Calculated properties

We ran r²SCAN+D4 on monoclinic MgInAlSe2S2 (space group C2) and found that its unit cell volume is 354.5 Å³, its number of formula units Z is 2 and its volume per atom is 25.32 Å³.

When tetragonal CoRh4 (space group I4/m) is calculated with BLYP (remark: doubtful), the unit cell volume is 143.4 Å³ and the number of atoms in the cell is 10.

We ran PBEsol on Al5AsSbP3 (space group Pm) and found that its unit cell volume (20 atoms) is 450.6 Å³.

When RbNd2CuSeS3 (space group Cmcm) is calculated with r²SCAN+rVV10, the unit cell volume (32 atoms) is 818.2 Å³ and the volume per atom is 25.57 Å³.

We ran PBE on chalcopyrite AgGaS2 (space group I-42d) and found that its unit cell volume (16 atoms) is 354.1 Å³.

We ran MACE-MPA-0 (machine-learned potential) on monoclinic LiNa2AgO2 (space group C2/c) and found that its unit cell volume (Z = 4) is 369.2 Å³.

We ran r²SCAN+U on monoclinic BeFeF5 (space group C2/c) and found that its unit cell volume is 358.4 Å³, its number of formula units Z is 4 and its volume per atom is 12.80 Å³.

When orthorhombic In3Se (space group Imm2) is calculated with r2SCAN, the unit cell volume is 219.3 Å³ and the number of formula units Z is 2.

When rhombohedral HfTiN2 (space group R3m) is calculated with r2SCAN, the unit cell volume (hexagonal axes) is 159.6 Å³, the number of formula units Z is 3 and the volume per atom is 13.30 Å³.

We ran r²SCAN+rVV10 on monoclinic MnIn15Te7Se16Br (space group Cm) and found that its unit cell volume (Z = 2) is 2707 Å³.

We ran PBEsol on monoclinic BeAg2SnTe4 (space group C2) and found that its unit cell volume (16 atoms) is 467.2 Å³.

We ran r2SCAN on hexagonal BaPdO3 (space group P63mc) and found that its unit cell volume (Z = 2) is 150.9 Å³ and its volume per atom is 15.09 Å³.